Simulation summary

- zinc hexafluorostannate [R-3]: r2SCAN meta-GGA unit cell volume (hexagonal axes) 319.0 Å³, number of atoms in the cell 24, volume per atom 13.29 Å³
- BaSr5S2Te2Se2 [Pm]: DFT (PBEsol) unit cell volume 381.1 Å³, number of atoms in the cell 12
- manganese(III) sulfide [R-3c]: DFT (PBEsol) (remark: not the ground state) cell volume (hexagonal axes, 30 atoms) 429.2 Å³
- BaW2O7 [C2/c]: r2SCAN meta-GGA unit-cell volume (Z = 4) 541.6 Å³
- Mg2YAg [Imm2]: DFT (PBEsol) unit cell volume (8 atoms) 172.7 Å³
- CsKNaLuF6 [I-4]: r2SCAN meta-GGA unit cell volume 341.8 Å³, number of formula units Z 2
- Ti2PtNiAl2 [P-6m2]: r2SCAN meta-GGA cell volume 87.42 Å³, number of atoms in the cell 6
- Ge5MoRh4 [P4/mmm]: DFT (PBEsol) unit cell volume (10 atoms) 141.3 Å³